Simulation summary

r2SCAN meta-GGA predicts that Li2CeHfSe4 [P2/m] has a saturation magnetisation μ_0M_s of 0.078 T and a spin polarization at the Fermi level of 26 %. r2SCAN+rVV10 gives Ba3V2S7 [P63] a saturation magnetisation μ_0M_s of 0.073 T. r2SCAN meta-GGA gives VWMoMn [F-43m] a saturation magnetisation μ_0M_s of 0.11 T and a spin polarization at the Fermi level of 23 %. r2SCAN meta-GGA gives Ru3Pt5 [P4/mmm] a saturation magnetisation μ_0M_s of 0.088 T and a spin polarization at the Fermi level of -7 %. r2SCAN+U predicts that Cu2FeTi3(PO4)6 [P1] has a saturation magnetisation μ_0M_s of 0.16 T and a spin polarization at the Fermi level of -100 %. r2SCAN meta-GGA predicts that Pd13Pt2 [P-1] has a saturation magnetisation μ_0M_s of 0.34 T and a spin polarization at the Fermi level of -67 %. r2SCAN meta-GGA predicts that NaCa2OsO6 [P21/c] has a saturation magnetisation μ_0M_s of 0.094 T and a spin polarization at the Fermi level of 100 %. r2SCAN+rVV10 gives K2YNpS4 [P2/m] a saturation magnetisation μ_0M_s of 0.22 T. r2SCAN+rVV10 predicts that C20H30F6FeP [C2/m] has a saturation magnetisation μ_0M_s of 0.023 T. r2SCAN+U gives Cu3Ru4O12 [Im-3] a saturation magnetisation μ_0M_s of 0.41 T and a spin polarization at the Fermi level of -100 %. r2SCAN+U gives Mg30NiMnO32 [P4/mmm] a saturation magnetisation μ_0M_s of 0.058 T. r2SCAN+rVV10 predicts that Y6IrTe5 [C2/m] has a saturation magnetisation μ_0M_s of 0.031 T and a spin polarization at the Fermi level of -65 %.